According to r²SCAN, SrIrGe3 [I4mm, No. 107] has a states at the Fermi level per eV per atom of its element (Sr 4d) of 0.20, a states at the Fermi level per eV per atom of its element (Ir 5d) of 0.39, a states at the Fermi level per eV per atom of its element (Ge 4s) of 0.043 and a states at the Fermi level per eV per atom of its element (Ge 4p) of 0.26.
According to r²SCAN, Ti2NbPd [P4/mmm, No. 123] has a states at the Fermi level per eV per atom of its element (Ti 3d) of 0.94, a states at the Fermi level per eV per atom of its element (Nb 4d) of 1.19 and a states at the Fermi level per eV per atom of its element (Pd 4d) of 0.20.
At the r²SCAN level, Ta2Nb3Mo2 [R-3m, No. 166] shows a states at the Fermi level per eV per atom of its element (Ta 5d) of 0.75, a states at the Fermi level per eV per atom of its element (Nb 4d) of 0.91 and a states at the Fermi level per eV per atom of its element (Mo 4d) of 0.71.
At the r²SCAN level, Li2AuVO2 [P-3m1, No. 164] shows a states at the Fermi level per eV per atom of its element (Au 5d) of 0.081, a states at the Fermi level per eV per atom of its element (V 3d) of 1.25 and a states at the Fermi level per eV per atom of its element (O 2p) of 0.12.
According to r²SCAN, Mg2Co3P [R-3m, No. 166] has a states at the Fermi level per eV per atom of its element (Co 3d) of 0.44 and a states at the Fermi level per eV per atom of its element (P 3p) of 0.10.
According to r²SCAN, Mg2Pt5ZnSi2 [P4/mbm, No. 127] has a states at the Fermi level per eV per atom of its element (Pt 5d) of 0.37, a states at the Fermi level per eV per atom of its element (Zn 3d) of 0.016 and a states at the Fermi level per eV per atom of its element (Si 3p) of 0.47.
According to r²SCAN, AuSi [Cmcm, No. 63] has a states at the Fermi level per eV per atom of its element (Au 5d) of 0.012 and a states at the Fermi level per eV per atom of its element (Si 3p) of 0.045.
At the r²SCAN level, Mn6NiPdN2 [P4/mmm] shows a states at the Fermi level per eV per atom of its element (Mn 3d) of 0.45, a states at the Fermi level per eV per atom of its element (Ni 3d) of 0.50, a states at the Fermi level per eV per atom of its element (Pd 4d) of 0.20 and a states at the Fermi level per eV per atom of its element (N 2p) of 0.077.
At the r²SCAN level, CsCl-type TmCd [Pm-3m, No. 221] shows a states at the Fermi level per eV per atom of its element (Tm 5d) of 1.06 and a states at the Fermi level per eV per atom of its element (Cd 4d) of 0.020.
According to r²SCAN, Y2Cu3Zn [Cm, No. 8] has a states at the Fermi level per eV per atom of its element (Y 4d) of 1.07, a states at the Fermi level per eV per atom of its element (Cu 3d) of 0.082 and a states at the Fermi level per eV per atom of its element (Zn 3d) of 0.010.
According to r²SCAN, ScZrAl4 [F-43m, No. 216] has a states at the Fermi level per eV per atom of its element (Sc 3d) of 0.49, a states at the Fermi level per eV per atom of its element (Zr 4d) of 1.00 and a states at the Fermi level per eV per atom of its element (Al 3p) of 0.056.
At the r2SCAN+rVV10 level, Sr3Ce2UP6 [C2/m, No. 12] shows a states at the Fermi level per eV per atom of its element (Sr 4d) of 0.024, a states at the Fermi level per eV per atom of its element (Ce 5d) of 0.019, a states at the Fermi level per eV per atom of its element (Ce 4f) of 5.18, a states at the Fermi level per eV per atom of its element (U 6d) of 0.015, a states at the Fermi level per eV per atom of its element (U 5f) of 0.055 and a states at the Fermi level per eV per atom of its element (P 3p) of 0.010.
According to r²SCAN, Ac2Al3Si [Pmm2, No. 25] has a states at the Fermi level per eV per atom of its element (Ac 6d) of 0.71, a states at the Fermi level per eV per atom of its element (Ac 5f) of 0.067, a states at the Fermi level per eV per atom of its element (Al 3p) of 0.17 and a states at the Fermi level per eV per atom of its element (Si 3p) of 0.10.
At the r²SCAN level, Ag8ZnGa6 [R-3] shows a states at the Fermi level per eV per atom of its element (Ag 4d) of 0.048, a states at the Fermi level per eV per atom of its element (Zn 3d) of 0.003, a states at the Fermi level per eV per atom of its element (Ga 4s) of 0.070 and a states at the Fermi level per eV per atom of its element (Ga 4p) of 0.37.
According to r²SCAN, Ti4InSb [C2/m, No. 12] has a states at the Fermi level per eV per atom of its element (Ti 3d) of 1.07, a states at the Fermi level per eV per atom of its element (In 5s) of 0.035, a states at the Fermi level per eV per atom of its element (In 5p) of 0.17, a states at the Fermi level per eV per atom of its element (Sb 5s) of 0.028 and a states at the Fermi level per eV per atom of its element (Sb 5p) of 0.080.
At the r²SCAN level, ScPt2 [Pnma, No. 62] shows a states at the Fermi level per eV per atom of its element (Sc 3d) of 0.31 and a states at the Fermi level per eV per atom of its element (Pt 5d) of 0.19.
At the r²SCAN level, MgIn3Ga4 [C2/m, No. 12] shows a states at the Fermi level per eV per atom of its element (In 5s) of 0.093, a states at the Fermi level per eV per atom of its element (In 5p) of 0.33, a states at the Fermi level per eV per atom of its element (Ga 4s) of 0.10 and a states at the Fermi level per eV per atom of its element (Ga 4p) of 0.34.
At the r²SCAN level, Y2Ga [Pnma, No. 62] shows a states at the Fermi level per eV per atom of its element (Y 4d) of 0.78, a states at the Fermi level per eV per atom of its element (Ga 4s) of 0.015 and a states at the Fermi level per eV per atom of its element (Ga 4p) of 0.34.
According to r²SCAN, Ti3CoZn2 [P4/mmm, No. 123] has a states at the Fermi level per eV per atom of its element (Ti 3d) of 0.74, a states at the Fermi level per eV per atom of its element (Co 3d) of 0.29 and a states at the Fermi level per eV per atom of its element (Zn 3d) of 0.009.
According to r²SCAN, ScHf5Ru4 [P4/mmm, No. 123] has a states at the Fermi level per eV per atom of its element (Sc 3d) of 0.56, a states at the Fermi level per eV per atom of its element (Hf 5d) of 0.30 and a states at the Fermi level per eV per atom of its element (Ru 4d) of 0.14.
At the r²SCAN level, Ba2PdAg2 [C2/m, No. 12] shows a states at the Fermi level per eV per atom of its element (Ba 5d) of 0.63, a states at the Fermi level per eV per atom of its element (Pd 4d) of 0.14 and a states at the Fermi level per eV per atom of its element (Ag 4d) of 0.028.
According to r²SCAN, La2Pd4Ga3 [Cmce, No. 64] has a states at the Fermi level per eV per atom of its element (La 5d) of 0.87, a states at the Fermi level per eV per atom of its element (La 4f) of 0.099, a states at the Fermi level per eV per atom of its element (Pd 4d) of 0.32, a states at the Fermi level per eV per atom of its element (Ga 4s) of 0.076 and a states at the Fermi level per eV per atom of its element (Ga 4p) of 0.61.
At the r2SCAN+rVV10 level, Ni5SnTe2 [I4/mmm, No. 139] shows a states at the Fermi level per eV per atom of its element (Ni 3d) of 0.50, a states at the Fermi level per eV per atom of its element (Sn 5s) of 0.007, a states at the Fermi level per eV per atom of its element (Sn 5p) of 0.21, a states at the Fermi level per eV per atom of its element (Te 5s) of 0.004 and a states at the Fermi level per eV per atom of its element (Te 5p) of 0.42.
According to r²SCAN, Hf4Cu2S [C2/m, No. 12] has a states at the Fermi level per eV per atom of its element (Hf 5d) of 0.86, a states at the Fermi level per eV per atom of its element (Cu 3d) of 0.18 and a states at the Fermi level per eV per atom of its element (S 3p) of 0.063.
According to r²SCAN, CaLa14Sc [P4/mmm, No. 123] has a states at the Fermi level per eV per atom of its element (Ca 3d) of 0.36, a states at the Fermi level per eV per atom of its element (La 5d) of 0.96, a states at the Fermi level per eV per atom of its element (La 4f) of 0.11 and a states at the Fermi level per eV per atom of its element (Sc 3d) of 1.35.
According to r²SCAN, CaY5Rh6 [Immm, No. 71] has a states at the Fermi level per eV per atom of its element (Ca 3d) of 0.16, a states at the Fermi level per eV per atom of its element (Y 4d) of 0.29 and a states at the Fermi level per eV per atom of its element (Rh 4d) of 0.30.
According to r²SCAN, PtAuGe3 [C2/m, No. 12] has a states at the Fermi level per eV per atom of its element (Pt 5d) of 0.16, a states at the Fermi level per eV per atom of its element (Au 5d) of 0.095, a states at the Fermi level per eV per atom of its element (Ge 4s) of 0.041 and a states at the Fermi level per eV per atom of its element (Ge 4p) of 0.42.
According to r²SCAN, K3Cd16 [P4/nnc] has a states at the Fermi level per eV per atom of its element (Cd 4d) of 0.004.
At the r²SCAN level, VPt6Al [P4/mmm] shows a states at the Fermi level per eV per atom of its element (V 3d) of 0.70, a states at the Fermi level per eV per atom of its element (Pt 5d) of 0.64 and a states at the Fermi level per eV per atom of its element (Al 3p) of 0.094.
According to r²SCAN, Sr2Zn5Si [Cmcm, No. 63] has a states at the Fermi level per eV per atom of its element (Sr 4d) of 0.88, a states at the Fermi level per eV per atom of its element (Zn 3d) of 0.010 and a states at the Fermi level per eV per atom of its element (Si 3p) of 0.65.
At the r2SCAN+U level, KNiTc2O8 [C2/m, No. 12] shows a states at the Fermi level per eV per atom of its element (Ni 3d) of 0.33, a states at the Fermi level per eV per atom of its element (Tc 4d) of 0.74 and a states at the Fermi level per eV per atom of its element (O 2p) of 0.17.
According to r²SCAN, FeCoB [Pnma, No. 62] has a states at the Fermi level per eV per atom of its element (Fe 3d) of 0.48, a states at the Fermi level per eV per atom of its element (Co 3d) of 0.56 and a states at the Fermi level per eV per atom of its element (B 2p) of 0.14.